DFT results

Crystal, Space group, Method, NN Nb–O separation [Å], NN In–O separation [Å]
InNbO3, "R-3, #148", r2SCAN, 1.91, 2.44